Crystal & Space group & Method & Result \\
\hline
AlBNAs & #160 & GGA-PBEsol & unit cell volume (hexagonal axes) 148.8 Å³; number of formula units Z 3 \\
MgSc7Rh2Ag6 & I4mm & r²SCAN & unit cell volume (32 atoms) 602.2 Å³; volume per atom 18.82 Å³ \\
Nb$_2$S$_9$ & #15 & r2SCAN+D3(BJ) & unit cell volume 980.0 Å³; number of formula units Z 4; volume per atom 22.27 Å³ \\
IrAu$_2$Zn$_5$ & #139 & GGA-PBEsol & unit cell volume 230.7 Å³; number of formula units Z 2 \\
Rh$_2$PtAl$_4$ & #12 & r2SCAN+rVV10 & unit cell volume 205.6 Å³; number of formula units Z 2 \\
cubic perovskite SrNbO3 & Pm-3m & GGA-PBE & unit cell volume (5 atoms) 67.01 Å³; volume per atom 13.40 Å³ \\
NaLiCoN & #38 & r²SCAN & unit cell volume 121.2 Å³; number of formula units Z 2 \\
hexagonal NbSi$_2$ & - & PET-MAD-S 1.6 (machine-learned potential) & unit cell volume 130.3 Å³; number of formula units Z 3 \\
CuTiBr$_4$ & #4 & r2SCAN+U+rVV10 & unit cell volume 304.7 Å³; number of formula units Z 2 \\
Rb$_3$CaMn$_2$Cl$_9$ & #164 & r2SCAN+U+rVV10 & unit cell volume (Z = 1) 404.5 Å³ \\
Ru$_5$Al$_3$ & #65 & r²SCAN & unit cell volume (Z = 2) 217.0 Å³ \\
Pt3Ge & C2/m & GGA-PBE & unit cell volume 252.4 Å³; number of formula units Z 4 \\
Zr$_3$RhGa$_5$ & #189 & rev-vdW-DF2 & unit cell volume 155.8 Å³; number of atoms in the cell 9; volume per atom 17.31 Å³ \\
TaNiSi & #189 & r2SCAN+rVV10+SOC & unit cell volume (9 atoms) 119.1 Å³; volume per atom 13.23 Å³ \\
Li2Fe2Si4O11 & P-1 & r2SCAN+U & unit cell volume (38 atoms) 419.5 Å³ \\
LuNbO$_4$ & #115 & PET-OMAD-S (machine-learned potential) & unit cell volume 66.72 Å³; number of formula units Z 1 \\